## rhombohedral ZnCuPd₂Sc₄ (R3̄m)
r2SCAN results
EFG Vzz (Cu): 0.33 ×10²¹ V/m²
EFG asymmetry (Cu): 0.00
Cu quadrupolar coupling magnitude: 1.73 MHz
highest Cu NQR frequency: 0.866 MHz
EFG Vzz (Zn): -0.62 ×10²¹ V/m²
EFG asymmetry (Zn): 0.00

## Z-phase TaCrN (P4/nmm)
r2SCAN results
compression modulus: 268 GPa